Computed values

When BaSrBiSbO₆ in R3, No. 146 is calculated with DFT-PBEsol, the lowest Γ-point phonon frequency excluding acoustic modes (imaginary reported as negative) is 65.93 1/cm.
We ran MACE-MPA-0 (machine-learned potential) on In₄GaB₂Sb₇ in Imm2, No. 44 and found that its lowest Γ-point phonon frequency excluding acoustic modes (imaginary reported as negative) is 27.16 1/cm.
We ran optPBE-vdW on InSn in P4/mmm (+2% uniaxial strain along [100]) (remark: doubtful: the k-mesh, or the interpolation on it, may be too coarse) and found that its lowest Γ-point phonon frequency excluding acoustic modes (imaginary reported as negative) is 22.84 1/cm.
When SrGeN₂ in I-42d, No. 122 is calculated with PET-OMat-S+D3(BJ) (machine-learned potential), the lowest Γ-point phonon frequency excluding acoustic modes (imaginary reported as negative) is 121.1 1/cm.
When the Mg-Ru-Pt-Cu compound Mg₂RuPtCu₄ in I4/mmm, No. 139 is calculated with DFT-PBEsol, the lowest Γ-point phonon frequency excluding acoustic modes (imaginary reported as negative) is 46.49 1/cm.
When the molybdenum indium carbide Mo₃InC₂ in P6₃/mmc, No. 194 is calculated with DFT-HSE06, the lowest Γ-point phonon frequency excluding acoustic modes (imaginary reported as negative) is 34.94 1/cm.
When the rubidium gold sulfide RbAuS₂ in Pmmm, No. 47 (lattice fixed to that of KAuS₂) is calculated with DFT-PBEsol, the lowest Γ-point phonon frequency excluding acoustic modes (imaginary reported as negative) is 75.92 1/cm.
When the Ti-Zn-Sn compound Ti₂ZnSn in P4/mmm, No. 123 is calculated with DFT-HSE06, the lowest Γ-point phonon frequency excluding acoustic modes (imaginary reported as negative) is 101.2 1/cm.